formula & symmetry & functional & result \\
\hline
CoPdPt2 & #123 & DFT-PBEsol & total spin moment 2.84 μB/formula unit \\
Cl3K6P & #146 & r2SCAN+rVV10 & magnetic moment 0.00 μB per formula unit \\
CdSSe2Si & #20 & DFT-r2SCAN & total magnetic moment 0.00 μB per formula unit \\
LiPd2Si & #225 & DFT-r2SCAN & total spin moment per formula unit 0.00 μB \\